Simulation summary

CoP₂O₇ [#2] / r²SCAN+U / E above hull 112 meV per atom / density 3.41 g/cm^3
Cs4TeO5 [I4] / DFT (r2SCAN) / E above hull 0.0 meV per atom / energy of cohesion 3.46 eV/atom / density 5.15 g/cm^3 / ΔH_f (incl. SOC) -1.530 eV/atom
KSrMoF6 [P-31c] / r²SCAN+U / E above hull 54 meV per atom / density 3.45 g/cm^3
AgTiPS5 [P-1] / r²SCAN+rVV10 / E above hull 9 meV per atom / energy of cohesion 4.10 eV/atom / density 3.20 g/cm^3